Compound	Symmetry	System	Method	Cohesive energy [eV per atom]
Y-Au compound YAu2	I4/mmm, #139	geometry optimized with r2SCAN	RPA	4.50
pyrochlore O7Ti2Y2	-	-	DFT-r2SCAN	7.05
molybdenum sulfide (Mo2S3)	P21/m, #11	-	r2SCAN+rVV10	5.09
wolframite-type MgMoO4	-	-	r2SCAN+rVV10	5.73
cesium copper chloride (Cs2CuCl4)	Pnma, #62	-	DFT-r2SCAN	3.15